| compound | functional | remark | index of refraction at 1550 nm |
|---|---|---|---|
| amorphous Ge28Te47S25 (at.%) | r2SCAN with HSE06's shift | a learned potential made the glass | 3.386 |
| amorphous Ge14Te73Se13 (at.%) | r2SCAN with HSE06's shift | a learned potential made the glass | 4.349 |
| amorphous Ge10As17Te73 (at.%) | r2SCAN with HSE06's shift | a learned potential made the glass | 4.494 |
| amorphous As28Ga12Ge11Se49 | r2SCAN with HSE06's shift | a learned potential made the glass | 2.993 |